DFT results

According to DFT (r2SCAN), Na3BaMnO5 (sodium barium manganese oxide) in P1 has a volume of the conventional unit cell (10 atoms) of 140.5 Å³.
According to hybrid DFT (HSE06), Y3AsS2 in P-3m1 has a unit-cell volume of 132.4 Å³ and a number of atoms in the cell of 6.
At the r2SCAN+U level, F11LiMn2Rb3Sc in P4/nmm shows a volume of the unit cell of 514.4 Å³ and a number of atoms in the cell of 36.
At the DFT (r2SCAN) level, Y3UBi4 in Pm-3m shows a cell volume of 258.4 Å³ and a number of atoms in the cell of 8.